Within r2SCAN meta-GGA, zinc-blende ZnS [F-43m] is found to have a unit cell volume (Z = 4) of 156.3 Å³. Within HSE06 hybrid DFT, trigonal Ba4SrTa4O15 [P-3m1] is found to have a volume of the unit cell (Z = 1) of 340.2 Å³. Within SevenNet-0 (machine-learned potential), trigonal ScCu2GaO4 [P312] is found to have a unit cell volume (Z = 3) of 294.8 Å³. Within r2SCAN meta-GGA, orthorhombic AgCd2GaO4 [Aem2] is found to have a conventional cell volume of 480.8 Å³ and a number of formula units Z of 4.